Computed values

Task: estimate the r2SCAN+rVV10 result for MgLa3N (space group Cmmm, #65).
Answer: ε′(633 nm) -7.0 and imaginary dielectric function ε_2(633 nm) 13

Q: What does r2SCAN+rVV10 give for K2HgGeTe4 (space group I-42m)?
A: The shortest Ge–Te distance is 2.62 angstrom, the shortest Hg–Te distance is 2.87 angstrom and the shortest K–Te distance is 3.54 angstrom.

Q: What does r2SCAN give for Al3Sc10Sb3 (space group P-62m, #189)?
A: The Sc 3d contribution to N(E_F) in states per eV per Sc atom is 0.88, the Al 3p contribution to N(E_F) in states per eV per Al atom is 0.27, the Sb 5s contribution to N(E_F) in states per eV per Sb atom is 0.007 and the Sb 5p contribution to N(E_F) in states per eV per Sb atom is 0.059.

Task: estimate the r2SCAN result for ZnFeY2C (space group P4/mmm, #123).
Answer: Y 4d contribution to N(E_F) in states per eV per Y atom 0.72, Fe 3d contribution to N(E_F) in states per eV per Fe atom 0.65, Zn 3d contribution to N(E_F) in states per eV per Zn atom 0.011 and C 2p contribution to N(E_F) in states per eV per C atom 0.083

Task: estimate the r2SCAN result for La2P (space group I41/amd, #141).
Answer: electron-phonon resistivity at 300 K 65 micro-ohm cm

Task: estimate the r2SCAN result for orthorhombic NiPrO3.
Answer: ⟨μ_spin(Ni)⟩ including induced moments 1 μ_B

Q: What does r2SCAN+U+rVV10 give for the (0001) face of Cr2Cs3Cl9 (space group P63/mmc, #194) (Cs termination above 3 Cl, from the bulk band edges)?
A: The surface ionization potential (IP) is 6.8 eV.

Q: What does LDA give for CS14 (space group R-3m, #166) (pressurized to 6 GPa)?
A: The electron band mass is 0.40 m_0.

Task: estimate the r2SCAN+rVV10 result for Bi6MnSe10 (space group R-3m).
Answer: bulk modulus 36 GPa

Q: What does r2SCAN give for 21H-SiC (space group P3m1)?
A: The single-crystal elastic constant C11 is 523 GPa, the single-crystal elastic constant C12 is 110 GPa, the single-crystal elastic constant C13 is 52.1 GPa, the single-crystal elastic constant C33 is 576 GPa, the single-crystal elastic constant C44 is 175 GPa and the single-crystal elastic constant C14 is 7.9 GPa.

Task: estimate the r2SCAN result for Al6Ga2Co (space group P-62m, #189).
Answer: high-energy cut-off of the phonon spectrum 43 meV

Q: What does r2SCAN+rVV10 give for fcc Al(100) grown on monoclinic TaS3(10-1)?
A: The work per unit area to separate the interface into two free surfaces is 0.651 J m-2, the minimum atom–atom distance between film and substrate is 2.24 angstrom and the contact potential difference Φ(Al) − Φ(TaS3) is -0.579 eV.